Compound  Theory  Result
LaPt2(110)/La2Zr2O7(110) junction  r2SCAN+rVV10  shortest distance across 2.32 Å; interface dipole 1.18 eV
MoN(10-10)/Mg2NF(001) junction  r2SCAN+rVV10  shortest distance across 1.97 Å
Fm-3m Al(111) on R-3m Sr2NI(10-14)  r2SCAN+rVV10  shortest distance across 1.87 Å; interface dipole 2.01 eV
Al(110)/NdGaO3(001) junction  r2SCAN+rVV10  shortest distance across 1.76 Å; interface dipole -0.02 eV